When Ru_Si in glassy Si2N2O is calculated with HSE06 hybrid DFT (remark: this method missed its lab check in oxides; a learned potential made the glass), the σ[ε_vert(-2→-1) − E_VBM] over sites is 0.51 eV.

We ran HSE06 hybrid DFT on C on Ge's site in amorphous GeO2 (remark: this method missed its lab check; a learned potential made the glass; only 3 of 6 sites gave a value) and found that its σ[ε_vert(-1→0) − E_VBM] over sites is 0.69 eV.

When Ir_Zr in glassy ZrO2 is calculated with HSE06 hybrid DFT (remark: this method missed its lab check; a learned potential made the glass), the σ[ε_vert(+1→0) − E_VBM] over sites is 0.42 eV, the σ[ε_vert(0→+1) − E_VBM] over sites is 0.30 eV, the σ[ε_vert(0→-1) − E_VBM] over sites is 0.24 eV, the σ[ε_vert(-1→0) − E_VBM] over sites is 0.32 eV, the σ[ε_vert(-2→-1) − E_VBM] over sites is 0.16 eV and the σ[ε_vert(-2→-3) − E_VBM] over sites is 0.23 eV.

We ran HSE06 hybrid DFT on Cr_Si in glassy Na2Si2O5 (remark: this method missed its lab check; a learned potential made the glass; HSE06 spreads holes too much in silica; only 3 of 6 sites gave a value) and found that its σ[ε_vert(0→+1) − E_VBM] over sites is 0.29 eV.